r²SCAN with hybrid band edges run on 4H-SiC with an a-CaGeO3 overlayer (remark: a learned potential made the glass) finished: hole barrier = 2.631 eV
DFT-PBEsol run on InGa2Al2Sb5 (I-4m2) finished: volume = 30.0 Å³ per atom
DFT-r2SCAN run on NaSiAsTe (Pca21) finished: shear modulus = 10 GPa, Young's modulus = 26 GPa
HSE12s run on BaMn3O6 (C2/m), point defect C_O (site 6 of 7), 1 out of 24 (remark: not the ground state; doubtful: the cell isn't fully relaxed) finished: density of states within about 0.4 eV of the Fermi level = 0.002 states/eV per atom, net spin moment of the cell = 42 μB, largest spin moment on one atom = 3.535 μB
r²SCAN+rVV10 with HSE06 band edges run on F-43m HoAuSn(110) on F-43m ScPtSb(110) (remark: 4f levels left out) finished: valence offset (film less substrate) = 0.0751 eV, conduction offset (film less substrate) = -0.662 eV
r²SCAN with spin–orbit coupling run on Sr2HfS4 (Pbam) finished: undoped conductivity over relaxation time (a, 900 K) = 3e-05 ×10¹⁸ per Ω m s, undoped conductivity over relaxation time (b, 900 K) = 4.5e-05 ×10¹⁸ per Ω m s, undoped conductivity over relaxation time (c, 900 K) = 0.00015 ×10¹⁸ per Ω m s
r²SCAN with HSE06 band edges run on CaZnOS (P63mc), S on O's site finished: transition level above valence band (+1/0) = 0.30 eV, transition level below conduction band (+1/0) = 3.74 eV
r²SCAN+rVV10 run on YNb6Cl18 (R-3) finished: field gradient Vzz (Y) = -0.68 ×10²¹ V/m², field gradient's asymmetry (Y) = 0.00, field gradient Vzz (Nb) = -7.06 ×10²¹ V/m², field gradient's asymmetry (Nb) = 0.01, quadrupole coupling size (Nb) = 54.6 MHz, highest NQR line (Nb) = 9.11 MHz
DFT-r2SCAN run on BaCu2Au3 (P6/mmm) finished: density = 11.83 g/cm³, energy above competing phases = 75 meV/atom, cohesive energy = 3.71 eV/atom, states at Fermi level = 0.44 per eV per atom
DFT-HSE06 run on Li3CrU2S6 (P-1) finished: calculated least direct gap = 0.91 eV
HSE06 with spin–orbit coupling run on CaTi(BO3)2 (R-3), electron transport (remark: The electrons are so heavy that they may hop rather than move in bands, which the calculation assumes) finished: highest power factor over relaxation time (300 K) = 20 ×10¹⁰ W/(m K² s), highest power factor over relaxation time (600 K) = 17 ×10¹⁰ W/(m K² s), highest power factor over relaxation time (900 K) = 14 ×10¹⁰ W/(m K² s)
DFT-r2SCAN run on Ni7SbAs2 (I4/mmm), Mössbauer signal from 121Sb nuclei finished: isomer shift against InSb (Sb) = 3.50 mm/s, quadrupole coupling (Sb) = 1.39 mm/s, field gradient Vzz (Sb) = -3.16 ×10²¹ V/m², field gradient's asymmetry (Sb) = 0.00
DFT-r2SCAN run on TiFeP (P2_1/m) finished: resistivity times mean free path along worst axis = 39.4 ×10⁻¹⁶ Ω m², spin polarisation of current = -14 %
DFT-r2SCAN run on Ca2Pd5Sn3 (Cmc2_1) finished: mean Bader basin volume (Ca) = 13.4 Å³, mean Bader basin volume (Pd) = 22.1 Å³, mean Bader basin volume (Sn) = 21.1 Å³
r²SCAN+U run on SrMgCo(PO4)2 (P-1) finished: elastic constant (C45) = -1.1 GPa, elastic constant (C46) = 0.5 GPa, elastic constant (C56) = 6.3 GPa
HSE06+D3 run on In4Sb2S9 (P21/m) finished: net magnetic moment = 0.00 μB per atom